Calculated properties

| compound | symmetry | system | theory | result |
|---|---|---|---|---|
| Cs2 Ni3 S4 | P6_3/mmc, hexagonal | vacancy on the Cs sublattice (VCs) | r2SCAN+rVV10 with HSE06 band edges | transition level ε(1+/0) measured from the VBM 0.65 eV; transition level ε(1+/0) measured down from the CBM 1.73 eV; transition level ε(0/1-) measured from the VBM 0.89 eV; transition level ε(0/1-) measured down from the CBM 1.49 eV |
| Ca1 Fe2 Np1 O6 | P1, triclinic | - | HSE | theoretical Eg 1.36 eV |
| Sr3Si2B6O16 | P-1 | - | r2SCAN with spin–orbit coupling | SOC-induced valence-band spin splitting 0.00 meV; VB spin-splitting coefficient α 0.00 eV Å; CB spin splitting 0.00 meV; conduction-band spin-splitting constant α 0.00 eV Å |
| Li6 Lu1 Sb4 Y1 | C2/m, monoclinic | - | PET-OMAD-S (machine-learned potential) | arithmetic mean of the Voigt and Reuss shear moduli 29.28 GPa; Young's modulus (Voigt–Reuss–Hill average) 72.24 GPa; Voigt-Reuss-Hill Poisson ratio ν_VRH 0.234; longitudinal wave speed cL in a polycrystal 3.961 km s⁻¹; isotropic aggregate VS 2.335 km s⁻¹; Debye temperature from elastic wave velocities 281.8 K |